compound  space group  functional  d ln M/d ln V  incompressibility K [GPa]
V4InAlN2  No. 187  DFT-r2SCAN  3.27  160